First-principles data

As1 Mg2 P3 Sn2 in C2, No. 5 by r2SCAN + spin-orbit coupling => undoped Seebeck coefficient (900 K) -391 μV/K
Cr3 Rb3 S5 Te1 in Cm, No. 8 by DFT-HSE06 => density 4.188 g/cm³, mean distance to the nearest neighbour 2.660 Å, lattice constant a 6.486 Å, lattice constant b 11.23 Å, lattice constant c 7.921 Å, β of the conventional cell 105.8 °
Br8 Ca1 Pu3 in R-3m, No. 166 by r2SCAN+rVV10 => exfoliation energy 11.5 meV/Å², exfoliation energy 62 meV/atom, layer work function 3.23 eV, layer net moment 18 μB per formula unit
glassy Al0.5Ba0.24Hf0.18La0.08O1.033N0.291 by r2SCAN+rVV10 (remark: a learned potential made the glass) => harmonic heat capacity (500 K) 0.461 J/(g K), harmonic heat capacity (600 K) 0.479 J/(g K)
eriochalcite (H4CuO2Cl2), P = 2.5 GPa by rev-vdW-DF2 => hole mass (harmonic mean over directions) 1.223 m_e, largest spin moment on one atom 0.587 μB
Li2O (dilithium oxide) in Fm-3m, No. 225, uniaxial strain ε = +1% along [001] by TASK => calculated band gap 7.10 eV; vs measured: unstrained Li2O (Fm-3m): band gap 8.0 eV (single crystal)
Ag1 F8 H2 Sn1 in P-1, No. 2 by r2SCAN+rVV10 => net magnetic moment 0.00 μB/atom
O1 Sc4 Zr1 in C2/c, No. 15, under uniaxial strain of +4.5% in the [100] direction, other dimensions fixed by DFT-r2SCAN => mean distance to the nearest neighbour 2.429 Å, shortest distance from Sc to its first shell of neighbours 2.232 Å, longest distance from Sc to its first shell of neighbours 2.317 Å
Ca2 Ge1 N4 Sn1 in Pmn21, No. 31 by DFT-r2SCAN => largest Pockels coefficient 0.83 pm/V, largest n3r 11.3 pm/V, largest n3r over the permittivity along the field 0.93 pm/V
V2O5 (vanadia) in Pnma, No. 62, (100) face, O-terminated, with VO2 beneath by r2SCAN+rVV10 => cleavage energy 24.7 meV/Å², tensile surface stress averaged over directions 0.0 N/m
Br6 Ca1 Li1 Y1 in P-31c, No. 163, chromium incorporated on the lithium sublattice by r2SCAN+rVV10 with HSE06 band edges => transition level above valence band (+2/+1) 1.45 eV, transition level below conduction band (+2/+1) 3.76 eV, transition level above valence band (+1/0) 3.16 eV, transition level below conduction band (+1/0) 2.06 eV
Na3P3O6N3H3·H2O in C2, No. 5 by DFT-r2SCAN => mean Bader charge (Na) 0.90 e, mean Bader charge (P) 3.76 e, mean Bader charge (O) -1.54 e, mean Bader charge (N) -1.97 e, mean Bader charge (H) 0.54 e
HfPd4Sn3 in R-3m by LAK => volume 19.8 Å³/atom
Bi2ZrO5 in Pnma by r2SCAN shifted to the HSE06 gap + spin-orbit coupling => refractive index at 589 nm (along a) 2.86, refractive index at 589 nm (along b) 2.88, refractive index at 589 nm (along c) 2.64
Ag1 Cu1 In2 S4 in I-4, No. 82 by r2SCAN + spin-orbit coupling (remark: The undoped crystal's own electrons and holes change the coefficient by 10 μV/K or more up to 10¹⁹ per cm³ at 600 K and up to 10¹⁹ at 900 K, and the second set's often at heavier doping and lower temperature too. Those values, of which some even have their sign reversed, hang on the gap, and on giving electrons and holes the same relaxation time. r2SCAN usually makes a gap too narrow. HSE06 gives these bands a gap of 1.26 eV) => undoped carriers of each sign (300 K) 1.4e+15 per cm³, undoped carriers of each sign (600 K) 3.4e+17 per cm³, undoped carriers of each sign (900 K) 3e+18 per cm³
O4 Pb1 Pu1 in Pbcm, No. 57 by r2SCAN+U => energy above hull 112 meV/atom, density 9.59 g/cm³
gudmundite (FeSbS), fluorine incorporated on the sulfur sublattice by r2SCAN with HSE06 band edges (remark: further charges may be stable) => transition level above valence band (+1/0) 0.43 eV, transition level below conduction band (+1/0) 0.89 eV, transition level above valence band (0/-1) 1.09 eV, transition level below conduction band (0/-1) 0.22 eV
Ca1 Mg2 Zn9 in C2/m, No. 12 by r2SCAN+D4 => density of states within about 0.4 eV of the Fermi level 0.275 states/eV per atom
Mg1 Zr7 in Fm-3m, No. 225 by DFT-r2SCAN => shear modulus 31.4 GPa, Young's modulus 83.7 GPa, Poisson ratio 0.33, density 5.97 g/cm³, hydrostatic bulk modulus 83.6 GPa, universal anisotropy index 0.42
Eu1 Lu2 Te4 in P2/m, No. 10 by r2SCAN+rVV10 => nearest neighbours (Lu–Te) 2.97 Å, nearest neighbours (Eu–Te) 3.18 Å
Cu2V7S12 in P-1 by DFT-r2SCAN => states at the Fermi level 0.20 per eV per atom
La3CuGeS7 in P63 by DFT-r2SCAN => quadrupole coupling size (Cu) 41.8 MHz, highest NQR line (Cu) 20.9 MHz, field gradient Vzz (Ge) -2.18 ×10²¹ V/m², field gradient's asymmetry (Ge) 0.00, quadrupole coupling size (Ge) 10.3 MHz, highest NQR line (Ge) 1.72 MHz
ZrN (zirconium(III) nitride) in P-62m, No. 189, (0001) plane strained biaxially by +1.2% by DFT-r2SCAN => density of states within about 0.2 eV of the Fermi level 0.657 states/eV per atom, energy relative to the unstrained cell 5.402 meV/atom, mean in-plane stress, positive in tension 5.398 GPa
La2 O9 Si1 Ti2 in C2/m, No. 12, silicon antisite on the titanium site, at (0, 0.24, 0), Wyckoff 4g, synthesis conditions most conducive to this defect by r2SCAN with HSE06 band edges => formation energy with Fermi level at valence band top (charge 0) 0.41 eV